Calculated properties

Sr2Zn2O2TeS (P3m1); r2SCAN meta-GGA (remark: signs depend on the cell's orientation); SHG tensor component d33 4.30 pm/V; SHG tensor component d31 2.89 pm/V; SHG tensor component d22 2.63 pm/V
Zn3SeS2 (Cc, #9); r2SCAN meta-GGA (remark: signs depend on the cell's orientation); SHG tensor component d33 -15.3 pm/V; SHG tensor component d12 -10.7 pm/V; SHG tensor component d11 10.7 pm/V; SHG tensor component d32 7.66 pm/V; SHG tensor component d31 7.60 pm/V; SHG tensor component d13 -0.02 pm/V
AgGaTeS (I212121); r2SCAN meta-GGA (remark: signs depend on the cell's orientation); SHG tensor component d14 -38.8 pm/V
ZnAg2SiTe4 (I-4, #82); r2SCAN meta-GGA (remark: signs depend on the cell's orientation); SHG tensor component d14 112 pm/V; SHG tensor component d31 -8.27 pm/V